crystal, symmetry, theory, result
monoclinic La2CoGe2, "C2/m, no. 12", r2SCAN meta-GGA, distance between the nearest cobalt and germanium atoms 2.43 Å; distance between the nearest lanthanum and cobalt atoms 2.99 Å
hexagonal AlTa4S8, "P63/mmc, no. 194", r2SCAN meta-GGA, ε′(633 nm) 10; imaginary part of the relative permittivity at 633 nm 1.7